Calculated properties

formula	symmetry	system	method	result
Co5Ir	P4/mmm	-	PBEsol+DMFT	largest lasting moment of a d shell in the paramagnet 0.845 μB; largest instantaneous moment of a d shell 1.635 μB; mass enhancement of the quasiparticles 2.145
NiAg2Cu4	R3m	at 15 GPa	PBEsol+DMFT	largest lasting moment of a d shell in the paramagnet 0.219 μB; largest instantaneous moment of a d shell 0.998 μB; mass enhancement of the quasiparticles 1.512
LaCoSi	I41md	-	PBEsol+DMFT	largest lasting moment of a d shell in the paramagnet 0.262 μB; largest instantaneous moment of a d shell 1.460 μB; mass enhancement of the quasiparticles 1.361
TaFe2Rh	I4/mmm	-	PBEsol+DMFT	largest lasting moment of a d shell in the paramagnet 1.364 μB; largest instantaneous moment of a d shell 2.181 μB; mass enhancement of the quasiparticles 2.832
DyFe3B2	P6/mmm	under +4.5% shear between [11-20] and [0001]	PBEsol+DMFT	largest lasting moment of a d shell in the paramagnet 0.581 μB; largest instantaneous moment of a d shell 1.790 μB; mass enhancement of the quasiparticles 1.773
Sn3PdNi12	P4/mmm	-	PBEsol+DMFT	largest lasting moment of a d shell in the paramagnet 0.354 μB; largest instantaneous moment of a d shell 1.029 μB; mass enhancement of the quasiparticles 1.875
RuPSe	P21/c	+0.75% biaxial strain in the (001) plane	PBEsol+DMFT	largest lasting moment of a d shell in the paramagnet 0.000 μB; largest instantaneous moment of a d shell 1.430 μB
Ca2ZrMnO6	Fm-3m	cell parameters taken from Sr2ZrMnO6	PBEsol+DMFT	largest lasting moment of a d shell in the paramagnet 2.937 μB; largest instantaneous moment of a d shell 3.138 μB